At the HSE06 + SOC level, the interface of Al0.125Ga0.875As0.5P0.5 with Ga0.6875Al0.3125As, (001) orientation, at the in-plane lattice constant of GaAs shows a ΔE_c (second layer relative to the first layer) of -0.013 eV, a ΔE_v (first layer relative to the second layer) of -0.047 eV, a computed band gap of the first layer of 1.778 eV and a computed band gap of the second layer of 1.718 eV. At the HSE06 + SOC level, the interface of Ga0.1875In0.8125P with Al0.375In0.625As, (001) orientation, at the in-plane lattice constant of InP shows a ΔE_c (second layer relative to the first layer) of -0.009 eV, a ΔE_v (first layer relative to the second layer) of -0.210 eV, a computed band gap of the first layer of 1.368 eV and a computed band gap of the second layer of 1.149 eV. At the HSE06 + SOC level, the interface of Al0.375In0.625As with MgSe, (110) orientation, at the in-plane lattice constant of Zn0.4375Cd0.5625Se (remark: this method failed a lab check: barrier for electrons) shows a ΔE_c (second layer relative to the first layer) of 0.597 eV. According to HSE06 + SOC, the interface of In0.5Ga0.5As0.1875Sb0.8125 with InAs, (001) orientation, at the in-plane lattice constant of InAs has a ΔE_c (second layer relative to the first layer) of -0.594 eV, a ΔE_v (first layer relative to the second layer) of 0.647 eV, a computed band gap of the first layer of 0.247 eV and a computed band gap of the second layer of 0.300 eV. According to HSE06 + SOC, Zn0.25Cd0.75Se/ZnSe0.25Te0.75 on Zn0.25Cd0.75Se(001) has a ΔE_c (second layer relative to the first layer) of 1.00 eV, a ΔE_v (first layer relative to the second layer) of -0.694 eV, a computed band gap of the first layer of 1.54 eV and a computed band gap of the second layer of 1.84 eV. According to HSE06 + SOC, the interface of Si0.8125Ge0.15625Sn0.03125 with Ge0.5Si0.5, (001) orientation, at the in-plane lattice constant of Ge0.5Si0.5 has a ΔE_c (second layer relative to the first layer) of 0.239 eV, a ΔE_v (first layer relative to the second layer) of -0.144 eV, a computed band gap of the first layer of 0.874 eV and a computed band gap of the second layer of 0.968 eV. According to HSE06 + SOC, the interface of In0.5Ga0.5As0.125P0.875 with In0.5Al0.3125Ga0.1875As0.3125P0.6875, (001) orientation, at the in-plane lattice constant of InP has a ΔE_c (second layer relative to the first layer) of 0.153 eV, a ΔE_v (first layer relative to the second layer) of 0.126 eV, a computed band gap of the first layer of 1.30 eV and a computed band gap of the second layer of 1.58 eV. According to HSE06 + SOC, Zn0.875Cd0.125Se0.875Te0.125/Hg0.1875Zn0.8125Se on GaAs(001) has a ΔE_c (second layer relative to the first layer) of -0.358 eV, a ΔE_v (first layer relative to the second layer) of 0.131 eV, a computed band gap of the first layer of 1.89 eV and a computed band gap of the second layer of 1.66 eV. According to a dielectric-dependent hybrid + SOC, the interface of SrSnO3 with KNbO3, (001) orientation, at the in-plane lattice constant of SrSnO3 (remark: this method failed a lab check: barrier for electrons) has a ΔE_c (second layer relative to the first layer) of -0.751 eV. At the HSE06 + SOC level, the interface of Cd0.6875Zn0.3125Te with CdTe0.625Se0.375, (001) orientation, at the in-plane lattice constant of CdTe shows a ΔE_c (second layer relative to the first layer) of -0.385 eV, a ΔE_v (first layer relative to the second layer) of 0.158 eV, a computed band gap of the first layer of 1.288 eV and a computed band gap of the second layer of 1.061 eV. At the a dielectric-dependent hybrid + SOC level, the interface of KNbO3 with PbTiO3, (001) orientation, at the in-plane lattice constant of PbTiO3 (remark: this method failed a lab check: barrier for electrons) shows a ΔE_c (second layer relative to the first layer) of 0.535 eV. According to a dielectric-dependent hybrid + SOC, the interface of LaY0.25In0.75O3 with PbTi0.25Hf0.75O3, (001) orientation, at the in-plane lattice constant of PbTi0.25Hf0.75O3 (remark: this method failed a lab check: barrier for electrons) has a ΔE_c (second layer relative to the first layer) of -1.398 eV. According to HSE06 + SOC, the interface of In0.125Ga0.875As0.9375P0.0625 with Al0.6875Ga0.3125As0.75P0.25, (110) orientation, at the in-plane lattice constant of GaAs has a ΔE_c (second layer relative to the first layer) of 0.278 eV, a ΔE_v (first layer relative to the second layer) of 0.509 eV, a computed band gap of the first layer of 1.176 eV and a computed band gap of the second layer of 1.962 eV. According to a dielectric-dependent hybrid + SOC, β-Al0.75In0.5Ga0.75O3/β-Al0.75Ga1.25O3 on β-Ga2O3(−201) has a ΔE_c (second layer relative to the first layer) of 0.359 eV, a computed band gap of the first layer of 4.969 eV and a computed band gap of the second layer of 5.731 eV. According to HSE06 + SOC, the interface of Zn0.4375Hg0.5625S with ZnSe, (001) orientation, at the in-plane lattice constant of ZnSe has a ΔE_c (second layer relative to the first layer) of 1.142 eV, a ΔE_v (first layer relative to the second layer) of -0.219 eV, a computed band gap of the first layer of 1.400 eV and a computed band gap of the second layer of 2.323 eV. At the HSE06 + SOC level, GaP0.1875Sb0.8125/GaAs0.25Sb0.75 on InAs(001) shows a ΔE_c (second layer relative to the first layer) of -0.132 eV, a ΔE_v (first layer relative to the second layer) of -0.006 eV, a computed band gap of the first layer of 0.515 eV and a computed band gap of the second layer of 0.377 eV.